Simulation summary

Hf3ScGe4 (#6) / r2SCAN / number of electrons in occupied 4p states per Ge atom 2.9 / barycentre of the filled part of the Ge 4p band referenced to the Fermi energy -3.57 eV
SnInAu4Sb2 (#139) / r2SCAN / number of electrons in occupied 5d states per Au atom 9.6 / barycentre of the filled part of the Au 5d band referenced to the Fermi energy -4.83 eV / number of electrons in occupied 5s states per In atom 1.6 / barycentre of the filled part of the In 5s band referenced to the Fermi energy -5.07 eV / number of electrons in occupied 5p states per In atom 1.8 / barycentre of the filled part of the In 5p band referenced to the Fermi energy -3.80 eV
Sn2Co (#12) / r2SCAN / number of electrons in occupied 3d states per Co atom 8.1 / barycentre of the filled part of the Co 3d band referenced to the Fermi energy -1.49 eV / number of electrons in occupied 5s states per Sn atom 1.5 / barycentre of the filled part of the Sn 5s band referenced to the Fermi energy -7.18 eV / number of electrons in occupied 5p states per Sn atom 2.5 / barycentre of the filled part of the Sn 5p band referenced to the Fermi energy -3.37 eV
Sc5BiSe4 (#71) / r2SCAN / number of electrons in occupied 4p states per Se atom 4.8 / barycentre of the filled part of the Se 4p band referenced to the Fermi energy -5.23 eV
Ti5Cu2Ga5 (C2/m) / r2SCAN / number of electrons in occupied 4p states per Ga atom 2.6 / barycentre of the filled part of the Ga 4p band referenced to the Fermi energy -3.06 eV
IrNi3Sb8 (#10) / r2SCAN / number of electrons in occupied 5p states per Sb atom 3.3 / barycentre of the filled part of the Sb 5p band referenced to the Fermi energy -3.38 eV
C14H14O2S2 (#2) / r2SCAN+rVV10 / number of electrons in occupied 2p states per C atom 2.8 / DOS-weighted average of E − E_VBM over occupied C 2p states -5.46 eV / number of electrons in occupied 1s states per H atom 0.6 / DOS-weighted average of E − E_VBM over occupied H 1s states -5.82 eV / number of electrons in occupied 2p states per O atom 4.2 / DOS-weighted average of E − E_VBM over occupied O 2p states -6.06 eV
CeAgAsO (P4/nmm) / r2SCAN / number of electrons in occupied 4s states per As atom 1.6 / barycentre of the filled part of the As 4s band referenced to the Fermi energy -10.98 eV / number of electrons in occupied 4p states per As atom 3.9 / barycentre of the filled part of the As 4p band referenced to the Fermi energy -2.62 eV / number of electrons in occupied 2p states per O atom 4.6 / barycentre of the filled part of the O 2p band referenced to the Fermi energy -4.79 eV
Rh3NiSr2As4 (#115) / r2SCAN / number of electrons in occupied 3d states per Ni atom 9.0 / barycentre of the filled part of the Ni 3d band referenced to the Fermi energy -1.73 eV / number of electrons in occupied 4d states per Rh atom 8.4 / barycentre of the filled part of the Rh 4d band referenced to the Fermi energy -2.74 eV / number of electrons in occupied 4s states per As atom 1.7 / barycentre of the filled part of the As 4s band referenced to the Fermi energy -11.71 eV
CdK6Te4 (#186) / r2SCAN+rVV10 / number of electrons in occupied 5p states per Te atom 5.3 / DOS-weighted average of E − E_VBM over occupied Te 5p states -0.89 eV
In2NiGd (#63) / r2SCAN / number of electrons in occupied 5s states per In atom 1.1 / barycentre of the filled part of the In 5s band referenced to the Fermi energy -6.07 eV / number of electrons in occupied 5p states per In atom 2.3 / barycentre of the filled part of the In 5p band referenced to the Fermi energy -2.90 eV
Au5Rh3Ba16 (#8) / r2SCAN / number of electrons in occupied 5p states per Ba atom 6.0 / barycentre of the filled part of the Ba 5p band referenced to the Fermi energy -14.29 eV / number of electrons in occupied 4d states per Rh atom 9.1 / barycentre of the filled part of the Rh 4d band referenced to the Fermi energy -1.73 eV / number of electrons in occupied 5d states per Au atom 9.8 / barycentre of the filled part of the Au 5d band referenced to the Fermi energy -4.84 eV